Simulation summary

IrSiS (P2$_1$/c) | r²SCAN+SOC (remark: The undoped crystal's own electrons and holes change the coefficient by 10 μV/K or more up to 10¹⁸ per cm³ at 900 K, and the second set's often at heavier doping and lower temperature too. Those values hang on the gap, and on giving electrons and holes the same relaxation time. r2SCAN usually makes a gap too narrow. HSE06 gives these bands a gap of 1.75 eV) | intrinsic thermopower along the most conductive direction at 600 K: 85 uV/K | intrinsic thermopower along the most conductive direction at 900 K: 25 uV/K | thermoelectric power of the undoped crystal along its second-best conducting axis at 600 K: 427 uV/K | thermoelectric power of the undoped crystal along its second-best conducting axis at 900 K: 418 uV/K | undoped Seebeck coefficient along the third-best conducting direction at 600 K: 648 uV/K | undoped Seebeck coefficient along the third-best conducting direction at 900 K: 354 uV/K
Ag$_2$InGaO$_4$ (P$\bar{3}$m1) | r²SCAN+SOC (remark: The undoped crystal's own electrons and holes change the coefficient by 10 μV/K or more up to 10¹⁸ per cm³ at 600 K and up to 10¹⁹ at 900 K, and the second set's often at heavier doping and lower temperature too. Those values, of which some even have their sign reversed, hang on the gap, and on giving electrons and holes the same relaxation time. r2SCAN usually makes a gap too narrow. HSE06 gives these bands a gap of 1.74 eV) | S$_a$ (undoped, 600 K): -338 uV/K | S$_a$ (undoped, 900 K): -196 uV/K | intrinsic Seebeck coefficient along the c axis at 600 K: -550 uV/K | intrinsic Seebeck coefficient along the c axis at 900 K: -371 uV/K
HfZr$_2$Se$_6$ (P$\bar{3}$m1) | r²SCAN+SOC (remark: The undoped crystal's own electrons and holes change the coefficient by 10 μV/K or more up to 10¹⁸ per cm³ at 600 K and up to 10¹⁹ at 900 K, and the second set's often at heavier doping and lower temperature too. Those values hang on the gap, and on giving electrons and holes the same relaxation time. r2SCAN usually makes a gap too narrow. HSE06 gives these bands a gap of 0.82 eV) | Seebeck coefficient α at 300 K without doping: 59 uV/K | Seebeck coefficient α at 600 K without doping: 24 uV/K
Cd3ZnO4 (Pmn21) | r²SCAN+SOC (remark: The undoped crystal's own electrons and holes change the coefficient by 10 μV/K or more up to 10¹⁸ per cm³ at 300 K, up to 10¹⁹ at 600 K and up to 10²⁰ at 900 K, and the second set's often at heavier doping and lower temperature too. Those values, of which some even have their sign reversed, hang on the gap, and on giving electrons and holes the same relaxation time. r2SCAN usually makes a gap too narrow. HSE06 gives these bands a gap of 1.29 eV) | S$_a$ (undoped, 300 K): -366 uV/K | S$_a$ (undoped, 600 K): -185 uV/K | S$_a$ (undoped, 900 K): -137 uV/K | intrinsic S$_{bb}$(300 K): -370 uV/K | intrinsic S$_{bb}$(600 K): -184 uV/K | intrinsic S$_{bb}$(900 K): -134 uV/K
Ba3Si2P4 (C2/c) | r²SCAN+SOC (remark: The undoped crystal's own electrons and holes change the coefficient by 10 μV/K or more up to 10¹⁹ per cm³ at 900 K, and the second set's often at heavier doping and lower temperature too. Those values, of which some even have their sign reversed, hang on the gap, and on giving electrons and holes the same relaxation time. r2SCAN usually makes a gap too narrow. HSE06 gives these bands a gap of 1.24 eV) | Seebeck coefficient α at 600 K without doping: -476 uV/K | Seebeck coefficient α at 900 K without doping: -375 uV/K
TiAsTe (Immm) | HSE06+SOC | S$_a$ (undoped, 300 K): 12 uV/K | S$_a$ (undoped, 600 K): 10 uV/K | S$_a$ (undoped, 900 K): 6 uV/K | intrinsic S$_{bb}$(300 K): 2 uV/K | intrinsic S$_{bb}$(600 K): -1 uV/K | intrinsic S$_{bb}$(900 K): -30 uV/K
Ag$_2$Te$_2$O$_7$ (Imma) | HSE06+SOC | S$_a$ (undoped, 600 K): -514 uV/K | S$_a$ (undoped, 900 K): -356 uV/K | intrinsic S$_{bb}$(600 K): -470 uV/K | intrinsic S$_{bb}$(900 K): -335 uV/K | intrinsic Seebeck coefficient along the c axis at 600 K: -476 uV/K | intrinsic Seebeck coefficient along the c axis at 900 K: -347 uV/K
ErAgSi (P-62m) | HSE | S$_a$ (undoped, 300 K): -5 uV/K | S$_a$ (undoped, 600 K): -1 uV/K | S$_a$ (undoped, 900 K): 8 uV/K | intrinsic Seebeck coefficient along the c axis at 300 K: -26 uV/K | intrinsic Seebeck coefficient along the c axis at 600 K: -30 uV/K | intrinsic Seebeck coefficient along the c axis at 900 K: -27 uV/K
BaMg$_2$Si$_2$ (I4/mmm) | HSE06+SOC | Seebeck coefficient α at 300 K without doping: 5 uV/K | Seebeck coefficient α at 600 K without doping: 8 uV/K | Seebeck coefficient α at 900 K without doping: 4 uV/K
Ti$_3$Ni$_4$Sb$_4$ (I$\bar{4}$2m) | r²SCAN+SOC (remark: The undoped crystal's own electrons and holes change the coefficient by 10 μV/K or more up to 10¹⁸ per cm³ at 600 K and up to 10²⁰ at 900 K, and the second set's often at heavier doping and lower temperature too. Those values, of which some even have their sign reversed, hang on the gap, and on giving electrons and holes the same relaxation time. HSE06 gives these bands a gap of 0.81 eV) | Seebeck coefficient α at 600 K without doping: -25 uV/K | Seebeck coefficient α at 900 K without doping: -73 uV/K
orthorhombic ruthenium diboride | HSE06+SOC | Seebeck coefficient α at 300 K without doping: 1 uV/K | Seebeck coefficient α at 600 K without doping: 2 uV/K | Seebeck coefficient α at 900 K without doping: 2 uV/K
TbS$_2$ (terbium disulfide) (P2$_1$/c) | r²SCAN+SOC (remark: The undoped crystal's own electrons and holes change the coefficient by 10 μV/K or more up to 10¹⁸ per cm³ at 600 K and up to 10¹⁹ at 900 K, and the second set's often at heavier doping and lower temperature too. Those values hang on the gap, and on giving electrons and holes the same relaxation time. r2SCAN usually makes a gap too narrow. In the DFT code and without spin-orbit coupling, HSE06 gives these bands a gap of 1.06 eV) | Seebeck coefficient α at 600 K without doping: 100 uV/K | Seebeck coefficient α at 900 K without doping: 86 uV/K